Computed values

crystal & space group & functional & remark & result & measured \\
\hline
WTeSe & C2/m & r²SCAN+rVV10 & - & isochoric heat capacity (50 K) 23.1 J/(mol K); isochoric heat capacity (100 K) 49.5 J/(mol K); isochoric heat capacity (200 K) 66.6 J/(mol K); isochoric heat capacity (298 K) 70.8 J/(mol K); isochoric heat capacity (600 K) 73.8 J/(mol K); isochoric heat capacity (1000 K) 74.4 J/(mol K) & - \\
RuNi12Ga3 & P4/mmm & PBEsol+DMFT & - & electronic heat capacity coefficient γ 70.56 mJ/(mol K²) & - \\
HfTi2O & Cmmm & PBEsol+DMFT & - & electronic heat capacity coefficient γ 5.820 mJ/(mol K²) & - \\
Zr6PdAu5 & C2/m & r2SCAN & - & energy above hull 64 meV/atom; cohesive energy 5.16 eV/atom; states at Fermi level 0.69 per eV per atom; unenhanced Sommerfeld coefficient 19.6 mJ/(mol K²); density 11.61 g/cm³; formation energy with spin-orbit coupling -0.581 eV/atom & - \\
a-Sn19In9.5Zn9.5O61.9 & - & r²SCAN+rVV10 & a learned potential made the glass & vibrational entropy at 300 K 2.57 k_B per atom; zero-point energy 64.1 meV/atom & - \\
Ta & Pm-3n & r²SCAN, harmonic, at constant volume & - & harmonic heat capacity at 298 K by r2SCAN 24.1 J/(mol K) & Ta (bcc, Im-3m): heat capacity = 25.7 J/(mol K) (298 K) \\
MoSiB4 & P6/mmm & PBEsol+DMFT & - & electronic heat capacity coefficient γ 7.164 mJ/(mol K²) & - \\
Ba2FeTaO6 & Fm-3m & r²SCAN+U & - & isochoric heat capacity (50 K) 38 J/(mol K); isochoric heat capacity (100 K) 98 J/(mol K); isochoric heat capacity (200 K) 171 J/(mol K); isochoric heat capacity (298 K) 205 J/(mol K); isochoric heat capacity (600 K) 236 J/(mol K); isochoric heat capacity (1000 K) 244 J/(mol K) & - \\